{"compound": "Na2Sn(OH)6", "space_group": "R-3", "method": "r2SCAN+rVV10", "exfoliation energy [meV/Å^2]": 30.5, "depth of the highest occupied state below the vacuum level in an isolated layer [eV]": 6.28, "net magnetic moment per unit area of a freestanding monolayer [μB per nm²]": 0, "computed monolayer E_g,dir − E_g [eV]": 0.03, "computed bandgap difference ΔE_g (isolated layer minus bulk crystal) [eV]": 0.54}
{"compound": "KEuMn₂O₆ (potassium europium manganese oxide)", "space_group": "P4/mmm", "method": "r2SCAN meta-GGA", "largest atomic magnetic moment [μ_B]": 6.11, "saturation magnetic polarisation J_s [T]": 0.00, "energy of the lowest non-ferromagnetic order relative to the ferromagnetic state [meV per magnetic atom]": -70}